DFT results

When AgIrTeO₆ (P3̄1c) is calculated with r2SCAN meta-GGA, the net magnetic moment is 0.00 μB/formula unit.
We ran GGA-PBE on RuCo3Si4 (R3) (remark: other calculations of this phase find no net moment) and found that its net magnetic moment is 0.94 μB/formula unit.
When Fe₃ZnC (Pm3̄m) is calculated with DFT-LDA, the net magnetic moment is 4.08 μB/formula unit.
When KMnSbI₆ (P312) is calculated with GGA-PBEsol (remark: other calculations of this phase find no net moment), the net magnetic moment is 5.00 μB/formula unit.